Task: estimate the r2SCAN meta-GGA result for BeCo<sub>2</sub>B (P-6m2).
Answer: net moment 1.66 μB/formula unit

Q: What does AM05 give for rhombohedral FeBiO<sub>3</sub> (R3c)?
A: The net moment is 0.00 μB/formula unit.

Task: estimate the r2SCAN meta-GGA result for Ti<sub>2</sub>AgS<sub>4</sub> (C2/m).
Answer: net moment 0.54 μB/formula unit

Q: What does r2SCAN+rVV10 give for LiZrHTeO6 (P1)?
A: The net moment is 0.00 μB/formula unit.

Q: What does r2SCAN meta-GGA give for Sc7In3N2 (Cmmm)?
A: The net moment is 0.00 μB/formula unit.

Task: estimate the mBEEF result for PtU (R-3m).
Answer: net moment 0.47 μB/formula unit

Task: estimate the r2SCAN meta-GGA result for AlMg<sub>2</sub>Sc (Pmmm).
Answer: net moment 0.00 μB/formula unit

Q: What does DFT (PBE) give for RbNaTeO3 (P63)?
A: The net moment is 0.00 μB/formula unit.

Task: estimate the r2SCAN meta-GGA result for ScZrN2 (R-3m).
Answer: net moment 0.00 μB/formula unit

Task: estimate the r2SCAN+rVV10 result for CsCdPO4 (P31c).
Answer: net moment 0.00 μB/formula unit

Q: What does revPBE give for TiBiFeRuO6 (R3) (remark: another spin order may be lower)?
A: The net moment is 4.94 μB/formula unit.

Q: What does DFT (PBE) give for AsMnO<sub>3</sub> (I4mm) (remark: another spin order may be lower)?
A: The net moment is 0.92 μB/formula unit.

Task: estimate the DFT-LDA result for Fe3SnSe2 (P63/mmc) (remark: another spin order may be lower).
Answer: net moment 6.21 μB/formula unit

Task: estimate the HSEsol result for AlGaCu<sub>2</sub>Te<sub>4</sub> (I-4).
Answer: net moment 0.00 μB/formula unit

Q: What does r2SCAN meta-GGA give for TiMgN<sub>2</sub> (R-3m)?
A: The net moment is 0.00 μB/formula unit.

Task: estimate the r2SCAN meta-GGA result for Fe<sub>7</sub>Nb<sub>4</sub>Zr<sub>2</sub> (R-3m).
Answer: net moment 13.79 μB/formula unit

Task: estimate the r2SCAN meta-GGA result for W5CrP2 (P-4m2).
Answer: net moment 0.00 μB/formula unit

Q: What does r2SCAN+rVV10 give for Rb2AgGaI6 (P21/c)?
A: The net moment is 0.00 μB/formula unit.

Q: What does DFT-LDA give for O1-CoO<sub>2</sub> (remark: doubtful: the pseudopotential, basis or grid may have caused an error; other calculations of this phase find no net moment)?
A: The net moment is 0.85 μB/formula unit.

Task: estimate the r2SCAN meta-GGA result for AlCoFe<sub>2</sub> (Pmmm).
Answer: net moment 6.29 μB/formula unit

Q: What does r2SCAN meta-GGA give for MoRuGe (Pnma)?
A: The net moment is 0.00 μB/formula unit.

Q: What does r2SCAN+rVV10 give for PbBa<sub>2</sub>Sb<sub>2</sub> (Immm)?
A: The net moment is 0.00 μB/formula unit.

Task: estimate the optB86b-vdW result for double perovskite AgTlCs<sub>2</sub>Br<sub>6</sub>.
Answer: net moment 0.00 μB/formula unit

Task: estimate the DFT (PBEsol) result for Ag<sub>7</sub>Cr (I4/mmm) (remark: not the ground state).
Answer: net moment 0.00 μB/formula unit

Q: What does r2SCAN meta-GGA give for TiMoAl6 (P4/mmm)?
A: The net moment is 0.00 μB/formula unit.

Task: estimate the r2SCAN meta-GGA result for SnZnPt (F-43m).
Answer: net moment 0.00 μB/formula unit

Q: What does DFT (PBE) give for Zr4Os5Al (P4/mmm)?
A: The net moment is 0.00 μB/formula unit.

Task: estimate the r2SCAN meta-GGA result for GeTe (P213).
Answer: net moment 0.00 μB/formula unit

Q: What does r2SCAN meta-GGA give for LiCa12Ni5Al2O24 (R32) (remark: the magnetic order is undecided)?
A: The net moment is 5.00 μB/formula unit.

Q: What does r2SCAN+rVV10 give for CuMnO<sub>4</sub>H<sub>2</sub> (Pm) (remark: the magnetic order is undecided)?
A: The net moment is 2.0 μB/formula unit.

Task: estimate the DFT (PBEsol) result for ZnY<sub>2</sub>DyMg<sub>3</sub>Si<sub>2</sub> (Amm2) (remark: another spin order may be lower).
Answer: net moment 4.52 μB/formula unit

Task: estimate the DFT (PBEsol) result for ZnTm (Pm-3m) (remark: another spin order may be lower).
Answer: net moment 1.34 μB/formula unit